## Ba3As2P (space group P-62m)
r2SCAN results
unit cell volume: 423.4 Å³
number of formula units Z: 2

## tetragonal Al4 Ge2 Lu2 Ru1 (space group I4/mmm, tetragonal)
r2SCAN results
unit cell volume (Z = 2): 332.8 Å³
volume per atom: 18.49 Å³

## triclinic Co3 Ga4 Ni1 Pt4 (space group P-1, triclinic)
PBEsol results
unit cell volume: 157.1 Å³
number of formula units Z: 1
volume per atom: 13.09 Å³

## orthorhombic Ge1 Pt1 Sr2 (space group Amm2, orthorhombic)
r2SCAN results
unit cell volume: 228.7 Å³
number of atoms in the cell: 8

## Sc4ZrZn5 (space group P4/mmm)
BEEF-vdW results
unit cell volume: 189.4 Å³
number of formula units Z: 1

## rhombohedral B1 Mg2 (space group R-3m, rhombohedral)
r2SCAN results
unit cell volume (hexagonal axes): 284.6 Å³
number of atoms in the cell: 18
volume per atom: 15.81 Å³

## orthorhombic Ga4 W1 (space group Immm, orthorhombic)
MACE-MPA-0 (machine-learned potential) results
remark: doubtful: it relaxed to a cell whose proportions differ from the given one's by over 8%
unit cell volume (Z = 2): 170.5 Å³
volume per atom: 17.05 Å³

## cubic BaThO3
r2SCAN results
unit cell volume: 95.70 Å³
number of formula units Z: 1
volume per atom: 19.14 Å³